Simulation summary

Q: What does DFT-LDA give for W4Ta in C2/m?
A: The conventional cell volume is 157.3 Å³ and the number of formula units Z is 2.

Task: estimate the r2SCAN+D4 result for Bi7O5F11 in C2.
Answer: conventional cell volume (Z = 2) 676.2 Å³

Q: What does HSEsol give for antiperovskite AlLu3C?
A: The conventional cell volume (5 atoms) is 104.5 Å³.

Q: What does vdW-DF-cx give for NaK2H2F in Cmcm?
A: The conventional cell volume (24 atoms) is 453.9 Å³.